Computed values

crystal; space group; case; theory; remark; cell volume per atom [Å3/atom]
As2Se4SnTe; P1; -; r2SCAN meta-GGA; -; 33.6
Al3Co2Ni; C2/m; -1.5% (001) biaxial strain; DFT (PBEsol); -; 11.6
Pd2YZn3; P6/mmm; -; HSE06 hybrid DFT; -; 17.3
Ba2IrZnO6; Fm-3m; at 12 GPa; DFT (PBEsol); not the ground state; 12.1